Calculations on Mg4Cu3 intermetallic (space group I4/mmm, #139) with r²SCAN yield a ΔE_hull of 68 meV per atom, an E_coh per atom of 2.68 eV/atom, a density of states at the Fermi level of 0.28 per eV per atom, a bare linear specific-heat coefficient γb of 4.62 mJ/(mol K²) and a ρ_calc of 4.12 g/cm3.